{"compound": "rutile MgF2", "space_group": "#136", "system": "uniaxial strain ∥ [001]: -1%", "method": "PBE+D3(BJ)", "electron band mass [m₀]": 0.53}
{"compound": "magnesium platinum tin antimonide Mg2Pt2SnSb", "space_group": "#160", "method": "DFT (r2SCAN)", "atomic volume [Å³ per atom]": 21}
{"compound": "TiO(OH)2", "space_group": "Amm2", "method": "r2SCAN+rVV10, at 0 K, by one route", "spontaneous electric polarisation (Ps) [μC cm⁻²]": 81.4}
{"compound": "CuGaSnSe4", "space_group": "I-4", "method": "DD-r2SCANH with spin-orbit coupling", "computed E_gap [eV]": 1.4, "lab value": "CuGaSnSe4 (tetragonal): band gap 1.42 eV"}
{"compound": "Hg2TaOF5", "space_group": "#1", "method": "r2SCAN+rVV10", "total magnetic moment per atom [μB per atom]": 0.0}
{"compound": "tetragonal PbTiO3", "space_group": "P4mm", "system": "at 10 GPa", "method": "DFT (PBEsol)", "min. optical phonon freq. at Γ (imag. as negative) [1/cm]": 42.16}
{"compound": "BaLaSbSe", "space_group": "#216", "method": "hybrid DFT (HSE06)", "computed E_gap [eV]": 0.8}
{"compound": "scandium gallium aluminum nitride ScGaAl2N4", "space_group": "#99", "method": "DFT (PBE)", "remark": "doubtful", "electron band mass [m₀]": 0.25}